Simulation summary

At the DFT-HSE06 level, AsCuSeTe (Pnma) shows a conventional cell volume of 393.0 Å³ and a number of formula units Z of 4. At the r2SCAN+D4 level, As₃S₃SeSi₃W₂ (R3) shows a unit cell volume (hexagonal axes) of 1557 Å³ and a number of formula units Z of 6. At the DFT-r2SCAN level, AlBBeO₇Y₂ (P2₁) shows a volume of the unit cell of 252.0 Å³ and a number of formula units Z of 2. At the DFT-HSE06 level, NbO₂Sc₆Ta (Fm-3m) shows a volume of the conventional unit cell of 695.6 Å³ and a number of formula units Z of 4.